First-principles data

Compound, Symmetry, Theory, "λep⟨(ħω)²⟩ in r²SCAN, including any correction for spin–orbit coupling [meV²]", "Logarithmic average phonon frequency ω_log in r2SCAN, including any spin-orbit correction [meV]"
InMgY, "P63/mmc, No. 194", r²SCAN, 36, 14.1